When Ti2VS2Se4 (space group P3m1) (on the lattice of Nb2VS2Se4) is calculated with PBEsol+DMFT, the electronic heat capacity coefficient is 18.792 mJ/(mol K²).
We ran r2SCAN, harmonic on C2 Si1 V3 (space group No. 194) and found that its band-edge frequency ratio f_upper/f_lower of the first phononic bandgap calculated with r2SCAN (1 if no gap exists) is 1.38, its zero-point energy (ZPE) calculated with r2SCAN is 71.2 meV per atom and its entropy of lattice vibrations at 298 K at the r2SCAN level is 100.2 J/(mol K).
When BaMgTe2 (space group Pnma) (element: Te) is calculated with PBEsol, harmonic, at constant volume, the PBEsol harmonic phonon heat capacity CV at 298 K is 96.8 J/(mol K).
When a (112̄0)-oriented surface of intermetallic CoPtNiAl (space group No. 160) (5.4 Å thick film) is calculated with PBEsol+DMFT, the electronic heat capacity coefficient is 62.92 mJ/(mol K²).
We ran PBEsol+DMFT on SrFeIrSe₆ (strontium iron iridium selenide) (space group No. 149) and found that its electronic heat capacity coefficient is 26.109 mJ/(mol K²).
We ran r²SCAN on O22 Si4 Sr4 Ti5 (space group No. 12) and found that its heat capacity Cv at 50 K is 84 J/(mol K), its heat capacity Cv at 100 K is 242 J/(mol K), its heat capacity Cv at 200 K is 480 J/(mol K), its heat capacity Cv at 298 K is 620 J/(mol K), its heat capacity Cv at 600 K is 784 J/(mol K) and its heat capacity Cv at 1000 K is 836 J/(mol K).
We ran r²SCAN on La12MgIn3 (space group P4/mmm) and found that its E_above_hull is 16 meV per atom, its atomisation energy per atom is 3.80 eV per atom, its Fermi-level density of states is 1.19 per eV per atom, its unrenormalised electronic heat capacity coefficient is 45.0 mJ/(mol K²) and its theoretical density is 6.40 g/cm³.
We ran PBEsol on MoAs₂ (molybdenum arsenide) (space group No. 12) and found that its lowest optical phonon frequency at Γ (imaginary shown as negative) is 138.4 cm^-1, its isotropically averaged linear thermal expansion coefficient (TEC) at 300 K is 7.838 ×10⁻⁶ K⁻¹, its Grüneisen parameter at 300 K is 1.558, its heat capacity at constant pressure (300 K) is 70.89 J/(mol K) and its entropy at 298.15 K is 87.60 J/(mol K).
We ran PBEsol+DMFT on BaZrPd₂Sb₂ (barium zirconium palladium antimonide) (space group No. 164) (under biaxial strain of +1.5% in the (0001) plane) and found that its electronic heat capacity coefficient is 4.920 mJ/(mol K²).
We ran r²SCAN on Au2CuSn (space group R3m) and found that its E_above_hull is 95 meV per atom, its atomisation energy per atom is 3.50 eV per atom, its Fermi-level density of states is 0.32 per eV per atom, its unrenormalised electronic heat capacity coefficient is 3.00 mJ/(mol K²), its theoretical density is 12.64 g/cm³ and its formation energy with SOC is 0.000 eV per atom.
When intermetallic HfTi₃In₄ (space group No. 51) is calculated with r²SCAN, the E_above_hull is 22 meV per atom, the atomisation energy per atom is 3.99 eV per atom, the Fermi-level density of states is 0.61 per eV per atom, the unrenormalised electronic heat capacity coefficient is 11.60 mJ/(mol K²), the theoretical density is 8.16 g/cm³ and the formation energy with SOC is -0.243 eV per atom.
When Eu₃ReO₆ (europium rhenium oxide) (space group No. 14) is calculated with r²SCAN, the E_above_hull is 25 meV per atom, the atomisation energy per atom is 5.89 eV per atom, the Fermi-level density of states is 0.85 per eV per atom, the unrenormalised electronic heat capacity coefficient is 20.0 mJ/(mol K²), the theoretical density is 8.75 g/cm³ and the formation energy with SOC is -2.785 eV per atom.